DFT results

| crystal | symmetry | method | result |
|---|---|---|---|
| PaSiSe | I4/mmm | r2SCAN | volume of the unit cell (Z = 4) 256.7 Å³ |
| Mo5Ta2 | No. 166 | PBEsol | unit-cell volume (hexagonal axes, Z = 3) 334.3 Å³ |
| Ba3Cs2I8 | No. 166 | PBE | cell volume V (hexagonal axes) 2682 Å³; number of formula units Z 3 |
| half-Heusler CuMgSb | - | HSE12+SOC | unit-cell volume (Z = 4) 238.6 Å³ |
| Si3W2Zn | No. 99 | LDA | unit-cell volume (Z = 1) 81.32 Å³; volume per atom 13.55 Å³ |
| Pb2SeTe4Zn3 | No. 44 | revPBE+D3 | volume of the conventional unit cell (Z = 2) 675.3 Å³ |
| Li2O7SrTa2 | No. 139 | PBEsol | conventional cell volume (24 atoms) 283.1 Å³ |
| delta-TaN | Fm-3m | PBE | cell volume V 86.24 Å³; number of atoms in the cell 8 |